Calculated properties

GeCO4 [#82] by optB88-vdW → extinction coefficient at 193 nm 0.747